First-principles data

ZnBeS2 in P-4m2, #115 by DFT (PBE) => unit cell volume (Z = 1) 68.76 Å³
PbP6 in P-1 by DFT (PBEsol) (remark: doubtful) => cell volume V 134.4 Å³, number of atoms in the cell 7, volume per atom 19.20 Å³
Rb2CsNbO4 in Fmm2 by DFT (PBEsol) => unit cell volume 781.2 Å³, number of atoms in the cell 32
Mg4Sr2Ba2SiGe3 in I4mm, #107 by PET-OMat-S (machine-learned potential) => unit cell volume 671.2 Å³, number of formula units Z 2
Bi2Br3F3 in C2/m, #12 by DFT (PBE) => cell volume 824.6 Å³, number of atoms in the cell 32
NiKCsAs2 in Pmma, #51 by DFT (r2SCAN) => conventional cell volume 311.4 Å³, number of formula units Z 2
C12H6Te6 in C2/c, #15 by r²SCAN+D3(BJ)-ATM+SOC => cell volume (96 atoms) 1727 Å³, volume per atom 17.99 Å³
Ni2NbZr in Pm, #6 by DFT (r2SCAN) => unit cell volume (Z = 1) 61.86 Å³
Zn2TiSb in P4/mmm, #123 by MS-B86bl => unit cell volume 68.91 Å³, number of atoms in the cell 4
GaKH4 in F-43m, #216 by DFT (PBEsol) => unit cell volume 367.2 Å³, number of formula units Z 4
NbTaC in P3m1, #156 by DFT (PBE) => conventional cell volume (3 atoms) 42.16 Å³, volume per atom 14.05 Å³
Zr3MnCa2O9 in P-3, #147 by DFT (r2SCAN) => cell volume 395.1 Å³, number of formula units Z 2
CuAuRb2Te2 in C2/m, #12 by DFT (r2SCAN) => unit cell volume 471.3 Å³, number of formula units Z 2, volume per atom 39.27 Å³
LiPo4Te3 in Pm-3m, #221 by r²SCAN+rVV10 => volume of the conventional unit cell (Z = 1) 266.0 Å³
CaCNP in R3m, #160 by DFT (PBEsol) => unit cell volume (hexagonal axes) 232.1 Å³, number of atoms in the cell 12
AgHS in Aem2, #39 by PBEsol+D3(BJ) (remark: doubtful: it relaxed to a cell whose proportions differ from the given one's by over 8%) => volume of the conventional unit cell (12 atoms) 196.5 Å³
Pt3PdLa6Ge4 in C2, #5 by DFT (PBEsol) => volume of the conventional unit cell (Z = 2) 686.1 Å³, volume per atom 24.50 Å³
TiHfSrBaO6 in F-43m, #216 by DFT (PBE) => conventional cell volume 542.3 Å³, number of formula units Z 4
CaBaAs in I4/mmm, #139 by SevenNet-l3i5 (machine-learned potential) => volume of the unit cell (12 atoms) 401.0 Å³
RuCoCu2Al6 in P3m1 by AM05 => conventional cell volume 144.4 Å³, number of atoms in the cell 10
AgAl in R-3m, #166 by DFT (r2SCAN) => unit cell volume (hexagonal axes) 98.30 Å³, number of formula units Z 3, volume per atom 16.38 Å³
Pd6NbTa in P-6m2, #187 by DFT (r2SCAN) => conventional cell volume 122.1 Å³, number of formula units Z 1
Cu3Bi6S10I in Pnma, #62 by vdW-DF2 (remark: it relaxed far from the starting structure) => volume of the unit cell (80 atoms) 2250 Å³
Ba4NiZn in P4/mmm by DFT (PBEsol) => conventional cell volume 221.4 Å³, number of formula units Z 1